Computed values

| Compound | Space group | Theory | Remark | Result |
|---|---|---|---|---|
| BaMgF4 | #63 | vdW-DF2 | - | unit cell volume 363.7 Å³; number of formula units Z 4; volume per atom 15.16 Å³ |
| zinc-blende GaN | F-43m | WC | - | unit cell volume (Z = 4) 92.33 Å³ |
| In2Te | P-3m1 | DFT (PBEsol) | - | unit cell volume 89.09 Å³; number of atoms in the cell 3 |
| Al3P2As | #119 | PET-MAD-S 1.6 (machine-learned potential) | - | unit cell volume 255.6 Å³; number of atoms in the cell 12 |
| Li2AlCrO4 | #13 | r²SCAN+U | - | unit cell volume 134.1 Å³; number of formula units Z 2 |
| YAsV2O8 | #119 | HSE06 hybrid DFT | - | unit cell volume 302.3 Å³; number of formula units Z 2 |
| FeZnTe2 | R3m | MACE-MPA-0 (machine-learned potential) | not the ground state | unit cell volume (hexagonal axes, Z = 3) 344.2 Å³ |
| LiLuO2 | #186 | HSE06 hybrid DFT | - | unit cell volume (Z = 2) 99.68 Å³ |
| HfTi2Au2NiAl3 | #38 | MACE-MPA-0 (machine-learned potential) | - | unit cell volume 297.9 Å³; number of formula units Z 2; volume per atom 16.55 Å³ |
| KMnO2 | #59 | r²SCANh | - | unit cell volume 104.5 Å³; number of atoms in the cell 8 |
| Sr2LiAuP2 | #25 | HISS+SOC | - | unit cell volume (12 atoms) 271.6 Å³ |
| Hg2Zn4Se3Te3 | P3m1 | DFT (PBEsol) | - | unit cell volume (Z = 1) 325.9 Å³ |